Simulation summary

When LaLiS3Sr in Pnma is calculated with r²SCAN, the minimum Li–S interatomic distance is 2.35 Å, the minimum La–S interatomic distance is 2.91 Å and the minimum Sr–S interatomic distance is 3.02 Å.
We ran r²SCAN+U on Ba4O10Pu3 in C2/m and found that its minimum Pu–O interatomic distance is 2.21 Å and its minimum Ba–O interatomic distance is 2.53 Å.
We ran r²SCAN+rVV10 on C3H2CuN7 in P2_1/c and found that its minimum N–H interatomic distance is 1.05 Å, its minimum C–H interatomic distance is 1.08 Å, its N–N nearest-neighbor distance is 1.32 Å, its minimum C–N interatomic distance is 1.33 Å and its minimum Cu–N interatomic distance is 1.97 Å.
When Cu2NiSn4 in C2/m is calculated with r²SCAN, the minimum Ni–Sn interatomic distance is 2.54 Å and the Cu–Cu nearest-neighbor distance is 2.63 Å.